DFT results

CuInSeS (R3m), at 300 K; r2SCAN; 50% thermal conductivity accumulation frequency: 34 cm⁻¹; 90% thermal conductivity accumulation frequency: 78 cm⁻¹
Hf3Rh2Si3 (#63); r2SCAN; DOS(EF) (with SOC): 0.54 per eV per atom; E_coh (SOC): 6.36 eV/atom
Hf3TiRh4Bi4 (#215); PET-OMat-S (machine-learned potential); lowest zone-center optical phonon frequency (negative if imaginary): 62.21 cm⁻¹
Ca3Ga9Ge2 (#71); r2SCAN; 400–700 nm absorption cross section per volume of a sphere in water in the small-particle limit: 11 μm²/μm³; 700–1350 nm absorption cross section per volume of a sphere in water in the small-particle limit: 3.6 μm²/μm³
C16H12Cl2N4Zn (P-1); HSE06; calculated direct gap Eg^dir: 3.11 eV; calculated fundamental gap including spin–orbit effects: 3.08 eV
BaBiCuS2Se (Cmcm); PET-OMat-S (machine-learned potential) (remark: without LO-TO splitting); top zone-centre optical mode: 243 cm⁻¹
GaSeS (#1); r²SCAN+rVV10; Ps: 72.1 μC/cm2; switching energy barrier ΔE (upper limit): 186 meV/atom; polar double-well depth (upper bound): 21.4 meV/atom; upper bound on the ideal switching field: 73.3 MV/cm; energy of the nonpolar reference structure relative to the polar phase: 21.4 meV/atom
CsNiAcF6 (#74); r²SCAN+U; E_f: -3.4 eV/atom
Ibam Ba2ZnBi2(011) on P-6m2 InSe(0001); r²SCAN+rVV10; work of interfacial separation: 0.32 J/m²; minimum atom–atom distance between film and substrate: 2.46 Å; interface dipole barrier: -0.80 eV
Ag2Pt2O7 (#227); HSE06; calculated E_gap: 0.0 eV
Ra2Cr2OSe2F2 (#139); r2SCAN; magnetic moment: 0.0 μB/atom
wurtzite AlN (P63mc), S on N's site next to Sc on Al's site; HSE06; complex binding energy (Fermi energy at the valence band edge, > 0 is attractive): 0.02 eV; complex binding energy (Fermi energy at mid-gap, > 0 is attractive): 0.02 eV; complex binding energy (Fermi energy at the conduction band edge, > 0 is attractive): 0.43 eV; complex binding energy (neutral pair from neutral constituents, > 0 is attractive): 0.43 eV
Cu8SeS5 (F-43m); r2SCAN; orbital-resolved DOS at EF for Cu 3d (eV⁻¹ per Cu atom): 0.22; orbital-resolved DOS at EF for Se 4p (eV⁻¹ per Se atom): 0.19; orbital-resolved DOS at EF for S 3p (eV⁻¹ per S atom): 0.31
Tm(10-10)/GaAs(110); r²SCAN+rVV10 (remark: this method failed a lab check: work of separation); work of interfacial separation: 2.64 J/m²
(101)-oriented Mg4IrCu surface (#123), 9.1 Å film; PET-OMat-S (machine-learned potential); γ_surf: 1.1 J/m²
Ba3AlP3 (Pnma); r²SCAN+rVV10; energy above the hull (EAH): 39 meV/atom; atomisation energy per atom: 4.22 eV/atom; D_calc: 4.24 g/cm^3
Ba8In8O19 (Cm); r2SCAN; mean net atomic charge of Ba from Bader analysis: 1.55 e; mean net atomic charge of In from Bader analysis: 1.69 e; mean net atomic charge of O from Bader analysis: -1.36 e
SrNbF7 (#11); r2SCAN; modulus of elasticity in shear: 30.6 GPa; elastic modulus (E): 78.2 GPa; transverse contraction ratio: 0.28; D_calc: 4.42 g/cm^3; bulk modulus (K): 57.9 GPa; universal elastic anisotropy (AU): 0.34
Ti2PtAl (#71); r2SCAN; DOS at the Fermi level: 0.65 per eV per atom
CoPt5Sb (#123); r2SCAN; modulus of elasticity in shear: 74.7 GPa; elastic modulus (E): 200 GPa; transverse contraction ratio: 0.34; D_calc: 16.5 g/cm^3; bulk modulus (K): 203 GPa; universal elastic anisotropy (AU): 0.39
(102)-oriented Mg4(CN2)N2 surface (#62), terminated by N (out of MgCN5), with C (out of MgC), Mg (out of MgC), Mg, MgN, MgCN4 (out of MgCN5) and 2 N beneath; r2SCAN; γ_surf: 1.2 J/m²
Bi12FeO20 (I222); r²SCAN+U; electric field gradient Vzz at Fe: 1.66 ×10²¹ V/m²; EFG asymmetry parameter η at the Fe site: 0.36
Be5Te3Se2 (#119), holes; r²SCAN + spin-orbit coupling; peak relaxation-time-normalized power factor at 300 K: 4.6 ×10¹⁰ W/(m K² s); peak relaxation-time-normalized power factor at 600 K: 15 ×10¹⁰ W/(m K² s); peak relaxation-time-normalized power factor at 900 K: 28 ×10¹⁰ W/(m K² s)
CaY2Se3 (#71); r2SCAN; bare Drude plasma energy: 4.83 eV; lowest principal unscreened plasma frequency: 3.90 eV; lowest-energy plasmon: 2.16 eV; width of the transparency window above the plasmon: 0.27 eV; Q_LSP (−ε′/ε″) at 633 nm: 1.3; solar absorptance of an opaque sample: 43 %